Computed values

crystal & symmetry & theory & result \\
\hline
Sr2PtZn6 & P-3m1 & r2SCAN meta-GGA & ΔE_hull 80 meV per atom; E_coh per atom 2.36 eV/atom; N(E_F) 0.38 per eV per atom; γ_bare 8.10 mJ/(mol K²); calculated density 7.20 g/cc; heat of formation with spin-orbit effects included -0.347 eV/atom \\
Ga₂TaV₂ & P4/mbm, no. 127 & r2SCAN meta-GGA & ΔE_hull 68 meV per atom; E_coh per atom 4.84 eV/atom; N(E_F) 0.39 per eV per atom; γ_bare 4.55 mJ/(mol K²); calculated density 9.44 g/cc; heat of formation with spin-orbit effects included -0.249 eV/atom \\
B₂CuMg₂Ni₅ & P4/mbm, no. 127 & r2SCAN meta-GGA & ΔE_hull 32 meV per atom; E_coh per atom 4.58 eV/atom; N(E_F) 0.31 per eV per atom; γ_bare 7.2 mJ/(mol K²); calculated density 6.66 g/cc \\
HfAgAuZn & F-43m & r2SCAN meta-GGA & ΔE_hull 114 meV per atom; E_coh per atom 3.77 eV/atom; N(E_F) 0.40 per eV per atom; γ_bare 3.76 mJ/(mol K²); calculated density 13.22 g/cc; heat of formation with spin-orbit effects included -0.254 eV/atom \\
IrSr & P6₃/mmc, no. 194 & r2SCAN+rVV10 & ΔE_hull 42 meV per atom; E_coh per atom 5.03 eV/atom; N(E_F) 0.73 per eV per atom; γ_bare 3.44 mJ/(mol K²); calculated density 7.05 g/cc; heat of formation with spin-orbit effects included -0.255 eV/atom \\
NbCoP2 & Pnma & r2SCAN meta-GGA & ΔE_hull 30 meV per atom; E_coh per atom 5.26 eV/atom; N(E_F) 0.47 per eV per atom; γ_bare 4.44 mJ/(mol K²); calculated density 6.58 g/cc \\
Ca₃Ga₃GePd₂ & P6̄2m, no. 189 & r2SCAN meta-GGA & ΔE_hull 117 meV per atom; E_coh per atom 3.61 eV/atom; N(E_F) 0.29 per eV per atom; γ_bare 6.21 mJ/(mol K²); calculated density 5.56 g/cc \\
NO₅Sc₅ & C2/m, no. 12 & r2SCAN meta-GGA & ΔE_hull 47 meV per atom; E_coh per atom 6.85 eV/atom; N(E_F) 0.25 per eV per atom; γ_bare 6.6 mJ/(mol K²); calculated density 4.14 g/cc \\
ordered YTa₀.₅Nb₀.₅Si & P4̄m2, no. 115 & r2SCAN meta-GGA & ΔE_hull 0.0 meV per atom; E_coh per atom 6.03 eV/atom; N(E_F) 0.32 per eV per atom; γ_bare 2.25 mJ/(mol K²); calculated density 6.76 g/cc; heat of formation with spin-orbit effects included -0.699 eV/atom \\
Au₃La₂PdZn₄ & P4̄m2, no. 115 & r2SCAN meta-GGA & ΔE_hull 27 meV per atom; E_coh per atom 3.44 eV/atom; N(E_F) 0.62 per eV per atom; γ_bare 14.7 mJ/(mol K²); calculated density 10.09 g/cc; heat of formation with spin-orbit effects included -0.647 eV/atom \\
C₃S₃Ti₄V₂ & C2/c, no. 15 & r2SCAN meta-GGA & ΔE_hull 36 meV per atom; E_coh per atom 6.22 eV/atom; N(E_F) 0.40 per eV per atom; γ_bare 11.2 mJ/(mol K²); calculated density 4.88 g/cc \\
Se₄VW & P6̄m2, no. 187 & r2SCAN+rVV10 & ΔE_hull 4 meV per atom; E_coh per atom 4.75 eV/atom; N(E_F) 0.07 per eV per atom; γ_bare 1.02 mJ/(mol K²); calculated density 7.40 g/cc; heat of formation with spin-orbit effects included -0.719 eV/atom \\
ordered Hf₀.₅Zr₁.₅Pd & P4mm, no. 99 & r2SCAN meta-GGA & ΔE_hull 0.0 meV per atom; E_coh per atom 5.77 eV/atom; N(E_F) 0.60 per eV per atom; γ_bare 4.26 mJ/(mol K²); calculated density 9.29 g/cc; heat of formation with spin-orbit effects included -0.497 eV/atom \\
BaRuSn₃ & I4mm, no. 107 & r2SCAN meta-GGA & ΔE_hull 53 meV per atom; E_coh per atom 4.04 eV/atom; N(E_F) 0.78 per eV per atom; γ_bare 9.15 mJ/(mol K²); calculated density 7.34 g/cc; heat of formation with spin-orbit effects included -0.416 eV/atom \\
NiPd6Sn & P4/mmm & r2SCAN meta-GGA & ΔE_hull 64 meV per atom; E_coh per atom 4.27 eV/atom; N(E_F) 0.90 per eV per atom; γ_bare 16.96 mJ/(mol K²); calculated density 11.22 g/cc; heat of formation with spin-orbit effects included -0.204 eV/atom \\
GeNb₁₄W & Cmmm, no. 65 & r2SCAN meta-GGA & ΔE_hull 40 meV per atom; E_coh per atom 6.43 eV/atom; N(E_F) 1.01 per eV per atom; γ_bare 38.1 mJ/(mol K²); calculated density 9.16 g/cc; heat of formation with spin-orbit effects included -0.061 eV/atom \\